formula; space group; functional; remark; result
trigonal Sr3Ga3Ge2SbO14; P321, no. 150; DFT-r2SCAN; -; "vibrational free energy (50 K) 68 meV/atom; vibrational free energy (100 K) 66 meV/atom; vibrational free energy (200 K) 55 meV/atom; vibrational free energy (298 K) 38 meV/atom; vibrational free energy (600 K) -53 meV/atom; vibrational free energy (1000 K) -227 meV/atom"
Ba2SrGa2O6; I4/mmm; DFT-r2SCAN; -; "electron mass (in the ab plane) 0.31 m_e; electron mass (along c) 0.97 m_e"
cubic Sr2TiPbO6 (strontium titanium lead oxide); Fm-3m, no. 225; MACE-MPA-0 (machine-learned potential); without LO-TO splitting; highest zone-center phonon 751 cm-1
Ni2ZnGe; P4/mmm; DFT-r2SCAN; -; "density of states within about 0.2 eV of the Fermi level 0.438 states/eV per atom; mean Fermi velocity 5.924 10⁵ m/s"